Calculated properties

## tantalum vanadium niobium silicide TaV2NbSi4 (Pmmm)
PBEsol results
conventional cell volume (8 atoms): 112.7 Å³
volume per atom: 14.09 Å³

## Na4O9P2Ti (Cmme)
r2SCAN results
conventional cell volume (Z = 4): 822.5 Å³

## Nb-Rh-Zn compound NbRh2Zn (Fm-3m)
r2SCAN results
conventional cell volume: 234.7 Å³
number of atoms in the cell: 16
volume per atom: 14.67 Å³

## V2CGa (R-3m)
SevenNet-0 (machine-learned potential) results
conventional cell volume (hexagonal axes, 12 atoms): 145.1 Å³

## potassium titanium fluoride KTi2F7 (Amm2)
r2SCAN+U results
conventional cell volume (Z = 2): 319.4 Å³

## zirconium iridium palladium phosphide Zr4IrPdP2 (Pm)
PBEsol results
conventional cell volume (Z = 1): 141.6 Å³

## Ag2SSnTe2 (Cmc2_1)
r2SCAN+D3(BJ) results
conventional cell volume (24 atoms): 709.6 Å³

## iron gallium nitride Fe6Ga2N (Fm-3m)
MACE-MPA-0 (machine-learned potential) results
conventional cell volume: 404.4 Å³
number of formula units Z: 4